DFT results

DFT (r2SCAN) predicts that Y2AuIn3 (Pmm2) has a calculated energy gap including spin-orbit interaction of 0.00 eV.

DFT (r2SCAN) gives LiP (P21/c) an ε_inf of 9.17, an ε_ion of 7.15, a refraction index of 3.03, a Δn of 0.275, a normal-incidence reflectance below the band gap of 0.254 and an electronic dipole polarizability of 5.47 Å³ per formula unit.

r²SCAN+rVV10 predicts that TlIn3Br4 (Cmmm) has an electric field gradient Vzz at Tl of -0.117 ×10²¹ V/m² and an EFG asymmetry (Tl) of 0.32.

PBEsol+DMFT predicts that LiZrCoPb (P42/mmc) has a largest long-lived d-shell local moment in the paramagnetic state of 0.426 μ_B, a highest instantaneous on-site magnetic moment of the d electrons of 1.455 μ_B and a QP mass enhancement of 1.695.